First-principles data

When Cs4KBi4 in C2/m, #12 is calculated with r2SCAN+rVV10, the net moment is 0.00 μB/atom.
We ran SevenNet-0 (machine-learned potential) on Mg5Pd in P4/mmm, #123 and found that its elastic constant C44 is 15.34 GPa, its Poisson's ratio (Hill average) is 0.371, its longitudinal speed of sound in a polycrystal is 4.652 km/s, its transverse speed of sound in a polycrystal is 2.108 km/s and its elastic Debye temperature is 258.7 K.
When Fm-3m NdS(100) on Cmcm CrB(010) is calculated with r2SCAN+rVV10, the work of separation is 2.06 J/m², the shortest distance across is 2.77 Å and the contact potential is -2.58 eV.
When Mg2Cr2O7 in C2/m is calculated with r2SCAN+U, the electron density of states mass is 2.4 m_e, the effective density of conduction states at 300 K is 9.4e+19 per cm³, the distance to the next conduction band of its spin is 0.04 eV, the distance to the conduction bottom of the other spin is 1.27 eV, the hole mass is 4.8 m_e and the hole density of states mass is 4.7 m_e.
We ran r2SCAN on Pd2Ni in I4/mmm, #139 (+1% [001] uniaxial strain) (remark: without LO-TO splitting) and found that its top optical phonon is 235 cm-1.
We ran r2SCAN on AlY in Pm-3m and found that its volume is 23.4 Å³/atom.
We ran r2SCAN on TiRh2Al8 in Immm, #71 (remark: metallic, and in good metals electrons carry most of the heat) and found that its bulk over shear modulus is 1.76, its longitudinal sound speed is 7.03 km/s, its transverse sound speed is 4.00 km/s, its mean sound speed is 4.45 km/s, its Debye temperature is 533 K and its minimum lattice thermal conductivity is 1.4 W/(m K).
When SmCuSi in P63/mmc is calculated with r2SCAN, the resistivity times mean free path along worst axis is 88.5 ×10⁻¹⁶ Ω m².
When orthorhombic Bi2SiO5 in Cmc21, #36 (biaxial ε∥ = -1%, (100) plane) is calculated with PBEsol, the energy relative to the unstrained cell is 1.291 meV/atom and the mean in-plane stress, positive in tension is -1.512 GPa.
When Ca2CrHfO6 in P21/c, #14 is calculated with r2SCAN+U, the net moment is 0.20 μB/atom.
When Na2LaBr4 in Imma, #74 is calculated with r2SCAN+rVV10, the volume is 32.3 Å³/atom.
When SrTa2O6 in Pnma is calculated with r2SCAN, the mean on site force constant (Sr) is 115 N/m, the mean on site force constant (Ta) is 506 N/m and the mean on site force constant (O) is 227 N/m.
We ran r2SCAN on MoPd12Zn3 in P4/mmm and found that its states at the Fermi level is 0.73 per eV per atom.
When RbCdFe2Cl8 in C2/m, #12 is calculated with r2SCAN+U+rVV10, the site moments (Fe) is 3.71 μB.
When CsRbAgP in P21/m, #11 is calculated with r2SCAN, the hole mass (harmonic mean over directions) is 1.546 m_e.
When CeFe4B4 in P42/n, #86 is calculated with r2SCAN, the net moment is 0.00 μB/atom.
We ran PET-OMAD-S (machine-learned potential) on MgCdZnTe3 in P63mc, #186 (remark: without LO-TO splitting) and found that its top optical phonon is 275 cm-1.
We ran r2SCAN on Ca5In2Sn in I4/mcm and found that its bulk modulus is 30 GPa.
We ran r2SCAN+U on CuMnAu2O6 in C2/c and found that its hole mass (along b) is 4.5 m_e, its hole mass (at 13° from [101]) is 4.5 m_e and its hole mass (at 24° from [10−1]) is 7.5 m_e.
We ran SevenNet-l3i5+D3(BJ) (machine-learned potential) on VF5 in P4/n (at 1.5 GPa) and found that its lowest optical phonon at the zone centre (negative if imaginary) is 60.14 cm⁻¹.
When SrAuIn5 in P4/mmm is calculated with r2SCAN, the mean Bader basin volume (Sr) is 18.9 Å³, the mean Bader basin volume (Au) is 26.6 Å³ and the mean Bader basin volume (In) is 27.4 Å³.
We ran r2SCAN on IrCuZn2 in Pmmn, #59 and found that its states at the Fermi level is 0.26 per eV per atom.
When NiPd5 in Cmmm, #65 is calculated with r2SCAN, the cohesive energy is 4.18 eV/atom and the density is 11.4 g/cm³.
We ran PBEsol on ordered Zn0.2Cd0.8S0.4Se0.6 in R3m, #160 (biaxial ε∥ = +2%, (0001) plane) and found that its lowest optical phonon at the zone centre (negative if imaginary) is 26.16 cm⁻¹.